Q: What does GGA-PBEsol give for Co4PdNi (space group P-6m2)?
A: The unit cell volume is 67.50 Å³ and the number of formula units Z is 1.

Task: estimate the r²SCAN result for Pd2B (space group Pnma).
Answer: unit cell volume (Z = 4) 151.4 Å³

Q: What does r²SCAN give for Mg2TaN3 (space group C2/m)?
A: The volume of the unit cell is 249.4 Å³ and the number of atoms in the cell is 24.

Q: What does r²SCAN give for bismuth metaphosphate (space group C2221)?
A: The cell volume (52 atoms) is 695.2 Å³ and the volume per atom is 13.37 Å³.